Simulation summary

TlRu(SO4)2 (R-3) by DFT-r2SCAN (remark: the magnetic order is undecided) => net moment 0.00 μB/formula unit